Computed values

Crystal & Symmetry & System & Functional & Mean high-frequency relative permittivity & Polarization-averaged long-wavelength refractive index \\
\hline
BeZnTeSe & Pmc2₁, orthorhombic & - & r2SCAN & 6.679 & 2.584 \\
SrSbBiO₆ & P312, trigonal & uniaxially strained by +3% along [11-20] & LDA & 3.988 & 1.997 \\